1. amorphous Nb0.5Ti0.5O2.25: r2SCAN+rVV10 (remark: a learned potential made the glass) vibrational entropy at 300 K 2.20 k_B per atom, zero-point energy 73.1 meV/atom
2. NiCu2Sn4 (C2/m), +1% uniaxial strain along [001]: PBEsol+DMFT Sommerfeld coefficient 6.300 mJ/(mol K²)
3. Sc5MgIn4 (Pmmm): r2SCAN ΔE_hull 26 meV/atom, crystal binding energy relative to isolated atoms 3.61 eV per atom, Fermi-level density of states 0.55 per eV per atom, bare Sommerfeld coefficient 12.9 mJ/(mol K²), density 5.24 g cm⁻³
4. Sc2Co3Ga9 (C2/c): r2SCAN ΔE_hull 0.0 meV/atom, crystal binding energy relative to isolated atoms 3.84 eV per atom, Fermi-level density of states 0.39 per eV per atom, bare Sommerfeld coefficient 12.9 mJ/(mol K²), density 7.28 g cm⁻³
5. Pd3Au3Ag3InSn5 (R3): PBEsol+DMFT Sommerfeld coefficient 8.58 mJ/(mol K²)
6. i-MAX Zr2Cr4Al3C3: r2SCAN ΔE_hull 14 meV/atom, crystal binding energy relative to isolated atoms 5.36 eV per atom, Fermi-level density of states 0.43 per eV per atom, bare Sommerfeld coefficient 12.1 mJ/(mol K²), density 5.51 g cm⁻³
7. amorphous Ti52Cu30Ir13Co5: r2SCAN (remark: a learned potential made the glass; some cells are partly ordered) vibrational entropy at 300 K 4.01 k_B per atom, zero-point energy 32.1 meV/atom
8. ScPtGa2 (Cmcm): r2SCAN ΔE_hull 0.0 meV/atom, crystal binding energy relative to isolated atoms 4.80 eV per atom, Fermi-level density of states 0.35 per eV per atom, bare Sommerfeld coefficient 3.28 mJ/(mol K²), density 9.35 g cm⁻³, formation energy E_f calculated with spin–orbit coupling (SOC) -0.947 eV per atom
9. Hf4PdCu (P4/mmm): r2SCAN ΔE_hull 6 meV/atom, crystal binding energy relative to isolated atoms 5.90 eV per atom, Fermi-level density of states 0.59 per eV per atom, bare Sommerfeld coefficient 8.28 mJ/(mol K²), density 12.93 g cm⁻³, formation energy E_f calculated with spin–orbit coupling (SOC) -0.330 eV per atom
10. CaCuZnAl (R3m): r2SCAN ΔE_hull 45 meV/atom, crystal binding energy relative to isolated atoms 3.04 eV per atom, Fermi-level density of states 0.38 per eV per atom, bare Sommerfeld coefficient 3.60 mJ/(mol K²), density 4.06 g cm⁻³
11. Sc2Ni2Sn (P4/mbm): r2SCAN Cv(50 K) 36.0 J/(mol K), Cv(100 K) 82.5 J/(mol K), Cv(200 K) 111.5 J/(mol K), Cv(298 K) 118.5 J/(mol K), Cv(600 K) 123.0 J/(mol K), Cv(1000 K) 124.0 J/(mol K)
12. HfNbRuZn (I4/mmm): PBEsol+DMFT Sommerfeld coefficient 7.532 mJ/(mol K²)